hawleyite (CdS)
functional: DFT-HSE06
lattice parameter a: 5.886 Å
volumetric mass density: 4.706 g/cm³
average nearest-neighbor distance: 2.549 Å
average bond length from Cd to its 4 closest atoms: 2.549 Å
measured: a = 5.839 Å (cubic), density 4.82 g/cm³ (cubic)

monoclinic MgS4Sb2 (space group C2/m)
functional: r²SCAN and r²SCAN+rVV10
wavenumber of the highest-lying longitudinal polar phonon: 360 cm^-1

C4H7NO5 (space group P212121)
functional: r²SCAN+rVV10
computed smallest direct band-gap energy E_g,dir: 4.85 eV

CsCaInBr6 (space group P312)
functional: r²SCAN+rVV10 shifted to the HSE06 gap
long-wavelength refractive index: 1.73
high-frequency relative permittivity: 2.99
optical constant n at 589 nm: 1.77
birefringence Δn at long wavelengths: 0.009
birefringence at 589 nm: 0.013
constringence: 26

triclinic P2PdSi3 (space group P1)
functional: r²SCAN with spin–orbit coupling
remark: The undoped crystal's own electrons and holes change the coefficient by 10 μV/K or more up to 10¹⁸ per cm³ at 300 K, up to 10¹⁹ at 600 K and up to 10²⁰ at 900 K, and the second set's often at heavier doping and lower temperature too. Those values, of which some even have their sign reversed, hang on the gap, and on giving electrons and holes the same relaxation time. r2SCAN usually makes a gap too narrow. HSE06 gives these bands a gap of 0.35 eV
300 K thermoelectric power (TEP) without doping: -26 uV/K
600 K thermoelectric power (TEP) without doping: -14 uV/K
900 K thermoelectric power (TEP) without doping: -26 uV/K

tetragonal AsSiTa (1 0 1) (space group P4/nmm), terminated by As over Si
functional: DFT-r2SCAN
vacuum work function: 5.03 eV

rhombohedral Ca3SiO5 (space group R3m)
functional: DFT-r2SCAN
maximum phonon wavenumber: 996 cm^-1
highest zone-center longitudinal optical phonon frequency: 996 cm^-1
first moment of the normalized phonon density of states: 383 cm^-1
θ_D (from mean phonon frequency): 734 K
maximum phonon gap width Δω_max: 253 cm^-1
zero-point vibrational energy: 71.2 meV atom⁻¹

cubic MgS (space group F-43m)
functional: r²SCAN+rVV10
volumetric mass density: 2.08 g/cm³
formation energy ΔE_cp relative to the most competing phases: 58 meV atom⁻¹
energy of cohesion: 4.09 eV/atom
measured: MgS (Fm-3m): cohesive energy 185 kcal/mol (six-coordinate structure); MgS (cubic, Fm-3m): density 2.68 g/cm³ (theoretical density)